{"compound": "monoclinic NiVO4", "space_group": "C2/c", "method": "r2SCAN+U", "remark": "the magnetic order is undecided", "max. atomic moment [μB]": 1.07, "spontaneous magnetization [T]": 0.17, "energy gain of the FM state over the most stable alternative spin configuration [meV per magnetic atom]": 1}
{"compound": "CaCu5-type GdCo5", "method": "DFT-r2SCAN", "max. atomic moment [μB]": 7.30, "spontaneous magnetization [T]": 0.10, "absolute DOS spin polarization at E_F [%]": 80, "energy gain of the FM state over the most stable alternative spin configuration [meV per magnetic atom]": -63, "experiment": "saturation magnetisation 0.363 T (CaCu5 type)"}
{"compound": "tetragonal CuRuO4", "space_group": "I41md", "method": "DFT-r2SCAN", "max. atomic moment [μB]": 0.83, "spontaneous magnetization [T]": 0.00, "absolute DOS spin polarization at E_F [%]": 0.00, "energy gain of the FM state over the most stable alternative spin configuration [meV per magnetic atom]": -49}
{"compound": "monoclinic Y2Mg2RuIr4Zn3", "space_group": "Pm", "method": "DFT-r2SCAN", "remark": "the magnetic order is undecided", "max. atomic moment [μB]": 0.61, "spontaneous magnetization [T]": 0.00, "absolute DOS spin polarization at E_F [%]": 0.00, "energy gain of the FM state over the most stable alternative spin configuration [meV per magnetic atom]": -3}
{"compound": "orthorhombic KGdCuO3", "space_group": "Immm", "method": "r2SCAN+U", "max. atomic moment [μB]": 6.85, "spontaneous magnetization [T]": 0.00, "energy gain of the FM state over the most stable alternative spin configuration [meV per magnetic atom]": -6}
{"compound": "Ba16LaSc7Mo8O48", "space_group": "I4/mmm", "method": "r2SCAN+U", "remark": "the magnetic order is undecided", "max. atomic moment [μB]": 0.53, "spontaneous magnetization [T]": 0.04, "energy gain of the FM state over the most stable alternative spin configuration [meV per magnetic atom]": -12}
{"compound": "orthorhombic Cr4BO8", "space_group": "Pnma", "method": "r2SCAN+U", "remark": "the magnetic order is undecided", "max. atomic moment [μB]": 2.34, "spontaneous magnetization [T]": 1.06, "absolute DOS spin polarization at E_F [%]": 100, "energy gain of the FM state over the most stable alternative spin configuration [meV per magnetic atom]": 2}
{"compound": "monoclinic Ti8CN3", "space_group": "C2/m", "method": "DFT-r2SCAN", "remark": "the magnetic order is undecided", "max. atomic moment [μB]": 0.15, "spontaneous magnetization [T]": 0.18, "absolute DOS spin polarization at E_F [%]": 0.00, "energy gain of the FM state over the most stable alternative spin configuration [meV per magnetic atom]": 3}